Calculated properties

Compound & Space group & Case & Functional & Result & lab value \\
\hline
BaAgSF & P4/nmm & N atom occupying a S lattice site & r2SCAN with HSE06 band edges & zero-phonon line (ZPL) for hole capture at q = -1 1.39 eV; structural relaxation energy after a defect of charge -1 captures a hole 0.79 eV; mean energy of the phonons coupled to hole capture by a centre of charge -1 14 meV; lower bound to the Huang-Rhys S factor for hole capture at a centre in charge state -1 55.1; classical barrier height E$_{b}$ for nonradiative h⁺ capture at q = -1 0.11 eV; free-to-bound emission peak (radiative hole capture, initial q = -1) 0.59 eV & - \\
BiCuSCl$_{2}$ & Cmcm & - & DFT (r2SCAN) & minimum copper–sulfur bond distance d$_{min}$ 2.27 Å; minimum bismuth–sulfur bond distance d$_{min}$ 2.70 Å; minimum bismuth–chlorine bond distance d$_{min}$ 2.74 Å & - \\
monoclinic Ac2FeSnO6 & P2_1/c & - & r2SCAN+U & energy separation to the next valence band of the same spin 1.03 eV & - \\
Te$_{2}$Se & P6$_{3}$mc & - & r2SCAN+rVV10 shifted to the HSE06 gap & computed absorption edge offset above E$_{g}$ 0.07 eV; lowest photon energy with direct absorption coefficient α$_{dir}$ ≥ 10 μm⁻¹ 1.20 eV; coefficient of direct absorption for 589 nm light 67 per μm; η$_{max}$ of an ideal 0.5 μm thick solar cell (direct transitions only) 24.7 % & - \\
Sr$_{4}$Nb$_{2}$O$_{9}$ & P6$_{3}$/m & - & DFT (r2SCAN) & Pugh's ratio B/G 2.17; longitudinal wave speed c$_{L}$ 5.62 km s⁻¹; S-wave velocity V$_{S}$ 3.00 km s⁻¹; mean acoustic wave velocity 3.35 km s⁻¹; Debye temperature 399 K; minimum phonon thermal conductivity 1.0 W/(m·K) & - \\
Mg$_{3}$TiAu$_{12}$ & P4/mmm & - & DFT (r2SCAN) & partial DOS of Ti 3d states at E$_{F}$ per eV and Ti atom 2.24; partial DOS of Au 5d states at E$_{F}$ per eV and Au atom 0.11 & - \\
CrVO4 & Pmn21 & - & hybrid DFT (HSE06) & max. abs. magnetic moment per Cr atom (within atomic spheres) 2.40 μ_B; max. abs. magnetic moment per V atom (within atomic spheres) 0.16 μ_B & CrVO4 (Cmcm): ordered moment = 2.1 μB (for Cr, 4.2 K) \\
MoPt$_{14}$Zn & P4/mmm & - & DFT (r2SCAN) & ε″ (interband, 0.5 eV) 157; ε″ (interband, 0.75 eV) 103; ε″ (interband, 1 eV) 94; ε″ (interband, 1.25 eV) 69; ε″ (interband, 1.5 eV) 53; ε″ (interband, 2 eV) 29 & - \\
gamma-zinc orthophosphate & - & temperature: 300 & Boltzmann equation in PET-MAD, on a structure that the potential relaxed and DFT didn't & average lattice thermal conductivity at room temperature from the Boltzmann transport equation with a machine-learned potential 1.27 W/(m·K); maximum directional lattice thermal conductivity κ$_{lat}$ at room temperature (BTE with MLIP force constants) 1.56 W/(m·K); LTC in the most thermally resistive direction at room temperature from the phonon Boltzmann equation with MLIP force constants 0.91 W/(m·K); anisotropy factor κ$_{lat}$(max)/κ$_{lat}$(min) at room temperature from the BTE with MLIP force constants 1.70; isotopically pure mean κ$_{L}$ at room temperature (MLIP, BTE) 1.27 W/(m·K); average fractional linewidth Γ/ω at room temperature from the phonon BTE with an ML potential 5.10 % & - \\
Li$_{3}$PtCu$_{5}$Sn$_{3}$ & Cmc2$_{1}$ & - & DFT (r2SCAN) & crystallographic density D$_{x}$ 8.05 g/cm³; cohesive energy 3.58 eV/atom; DOS at the Fermi level 0.25 per eV per atom & - \\
Cu$_{5}$Ga & C2/m & - & DFT (r2SCAN) & N(E$_{F}$) 0.29 per eV per atom & - \\
OsPtP4 & P21 & - & DFT (r2SCAN) & crystallographic density D$_{x}$ 9.06 g/cm³; decomposition energy (negative if stable) 68 meV/atom; cohesive energy 5.18 eV/atom & - \\